First-principles data

Task: estimate the DFT (PBEsol) result for cubic antiperovskite Ca3GeO (Pm-3m, cubic) (+1.5% uniaxial strain along [001]) (remark: without LO-TO splitting).
Answer: maximum zone-center phonon frequency (no LO-TO splitting) 349 cm-1

Q: What does DFT (PBEsol) give for Ba2PdAu3Ga4 (P-4m2, tetragonal)?
A: The calculated energy band gap is 0.0 eV.

Task: estimate the rVV10 result for a two-dimensional structure of ordered MoS0.5Te1.5 (C2/m, monoclinic) (4 layers).
Answer: energy of cleavage 0.5 J m⁻²

Q: What does DFT-LDA give for a two-dimensional structure of WSnS4 (Pmmn, orthorhombic) (3 layers)?
A: The work function is 6.1 eV.